Simulation summary

Eu1 O3 Se1 [No. 40] by r2SCAN (remark: the magnetic order is undecided) → net magnetic moment 0.00 μB per formula unit
As6 Cr5 Li1 [No. 58] by r2SCAN → net magnetic moment 0.00 μB per formula unit
Cl6 Ra1 Ru1 [No. 166] by r2SCAN+rVV10 → net magnetic moment 0.00 μB per formula unit
Pt1 S4 V1 [No. 164] by PBEsol (remark: another spin order may be lower) → net magnetic moment 1.03 μB per formula unit